DFT results

## CsInCdCl6 (P312)
HSE06 results
volume of the conventional unit cell (9 atoms): 309.5 Å³